Within DFT-r2SCAN, hexagonal Y4C2BiS (space group P-6m2, hexagonal) is found to have a field gradient Vzz (C) of 0.42 ×10²¹ V/m², a field gradient's asymmetry (C) of 0.00, a field gradient Vzz (Bi) of -82.0 ×10²¹ V/m², a field gradient's asymmetry (Bi) of 0.00, a quadrupole coupling size (Bi) of 837 MHz and a highest NQR line (Bi) of 140 MHz.
Within DFT-r2SCAN, monoclinic Cs3NaZn2Sn2 (space group Pm, monoclinic) is found to have a field gradient Vzz (Na) of 1.12 ×10²¹ V/m², a field gradient's asymmetry (Na) of 0.08, a quadrupole coupling size (Na) of 2.81 MHz, a highest NQR line (Na) of 1.40 MHz, a field gradient Vzz (Zn) of -12.7 ×10²¹ V/m² and a field gradient's asymmetry (Zn) of 0.21.
Yb(O2)F2 (space group C2/m) was studied in r²SCAN+rVV10, where its field gradient Vzz (O) equals 20.7 ×10²¹ V/m², its field gradient's asymmetry (O) equals 0.81, its quadrupole coupling size (O) equals 12.8 MHz, its highest NQR line (O) equals 3.49 MHz, its field gradient Vzz (F) equals -3.29 ×10²¹ V/m² and its field gradient's asymmetry (F) equals 0.04.
orthorhombic CaSc2Ga4 (space group Immm, orthorhombic) was studied in DFT-r2SCAN, where its field gradient Vzz (Ca) equals 0.78 ×10²¹ V/m², its field gradient's asymmetry (Ca) equals 0.95, its quadrupole coupling size (Ca) equals 0.772 MHz, its highest NQR line (Ca) equals 0.150 MHz, its field gradient Vzz (Sc) equals -1.21 ×10²¹ V/m² and its field gradient's asymmetry (Sc) equals 0.16.
rhombohedral AgNiTe2 (space group R-3m, rhombohedral) was studied in DFT-r2SCAN, where its field gradient Vzz (Ag) equals -1.50 ×10²¹ V/m², its field gradient's asymmetry (Ag) equals 0.00, its field gradient Vzz (Ni) equals 0.70 ×10²¹ V/m², its field gradient's asymmetry (Ni) equals 0.00, its quadrupole coupling size (Ni) equals 2.74 MHz and its highest NQR line (Ni) equals 1.37 MHz.
tetragonal MgRhGa (space group I4mm, tetragonal) was studied in DFT-r2SCAN, where its field gradient Vzz (Ga) equals -0.76 ×10²¹ V/m², its field gradient's asymmetry (Ga) equals 0.00, its quadrupole coupling size (Ga) equals 3.14 MHz and its highest NQR line (Ga) equals 1.57 MHz.
tetragonal Ti6C2N (space group P42/mnm, tetragonal) was studied in DFT-r2SCAN, where its field gradient Vzz (C) equals 0.56 ×10²¹ V/m², its field gradient's asymmetry (C) equals 0.10, its field gradient Vzz (N) equals -0.47 ×10²¹ V/m², its field gradient's asymmetry (N) equals 0.84, its quadrupole coupling size (N) equals 0.234 MHz and its highest NQR line (N) equals 0.225 MHz.
orthorhombic CoNiIr (space group Imm2, orthorhombic) was studied in DFT-r2SCAN, where its field gradient Vzz (Co) equals -2.02 ×10²¹ V/m², its field gradient's asymmetry (Co) equals 0.66, its quadrupole coupling size (Co) equals 20.6 MHz, its highest NQR line (Co) equals 4.20 MHz and its field gradient Vzz (Ni) equals 2.36 ×10²¹ V/m².
Within DFT-r2SCAN, Ag4Zn2Al3 (space group C2/m) is found to have a field gradient Vzz (Zn) of 1.85 ×10²¹ V/m², a field gradient's asymmetry (Zn) of 0.51, a quadrupole coupling size (Zn) of 5.46 MHz and a highest NQR line (Zn) of 1.56 MHz.
Within r²SCAN+rVV10, cubic ZnAl2Te4 (space group Fd-3m, cubic) is found to have a field gradient Vzz (Zn) of 0.00 ×10²¹ V/m², a field gradient Vzz (Al) of -0.21 ×10²¹ V/m², a field gradient's asymmetry (Al) of 0.00, a quadrupole coupling size (Al) of 0.753 MHz, a highest NQR line (Al) of 0.226 MHz and a field gradient Vzz (Te) of 8.89 ×10²¹ V/m².
cubic CrTeS (space group F-43m, cubic) was studied in DFT-r2SCAN, where its field gradient Vzz (Cr) equals -1.89 ×10²¹ V/m², its field gradient's asymmetry (Cr) equals 0.16, its quadrupole coupling size (Cr) equals 6.87 MHz, its highest NQR line (Cr) equals 3.45 MHz, its field gradient Vzz (Te) equals 18.2 ×10²¹ V/m² and its field gradient's asymmetry (Te) equals 0.10.
hexagonal BaPd4In6 (space group P-6m2, hexagonal) was studied in DFT-r2SCAN, where its field gradient Vzz (Ba) equals -5.15 ×10²¹ V/m², its field gradient's asymmetry (Ba) equals 0.00, its quadrupole coupling size (Ba) equals 29.4 MHz and its highest NQR line (Ba) equals 14.7 MHz.